With LDA, we obtain for Ti<sub>35</sub>Mg (P-6m2) a M<sub>tot</sub> per f.u. of 0.00 Bohr magnetons.
With PBE, we obtain for 15R-zinc sulfide (R3m) a total spin moment per formula unit of 0.00 μB.
Calculations on Ni<sub>2</sub>CoMn (Pmm2) with AM05 (remark: another spin order may be lower) yield a magnetic moment of 4.69 μB/formula unit.
Calculations on WMn<sub>2</sub>O<sub>5</sub> (P1) with r2SCAN+U yield a total magnetic moment of 0.00 μB/formula unit.